DFT results

Calculations on SbGa3N2As2 in P3m1, no. 156 with MS-PBEl yield a cell volume (Z = 1) of 138.0 Å³. Calculations on Zr2VGe6 in C222, no. 21 with r2SCAN+SOC yield a cell volume (18 atoms) of 304.5 Å³ and a volume per atom of 16.91 Å³. With r2SCAN, we obtain for body-centered cubic Tl a conventional cell volume (2 atoms) of 59.99 Å³. With PET-OMAD-S (machine-learned potential), we obtain for SrSnSe2 in R-3m a cell volume V (hexagonal axes) of 341.6 Å³ and a number of formula units Z of 3. Calculations on fcc Ca with MEAM (force field) yield a cell volume (4 atoms) of 173.8 Å³ and a volume per atom of 43.45 Å³. With r2SCAN, we obtain for LiIrSi in Fdd2, no. 43 a unit cell volume (24 atoms) of 287.5 Å³ and a volume per atom of 11.98 Å³. Calculations on Hf4Ni3Zn in P4/mmm, no. 123 with vdW-DF-cx yield a unit cell volume (8 atoms) of 127.5 Å³ and a volume per atom of 15.94 Å³. With PBEsol, we obtain for chalcopyrite AgGaS2 in I-42d a unit cell volume (16 atoms) of 334.8 Å³.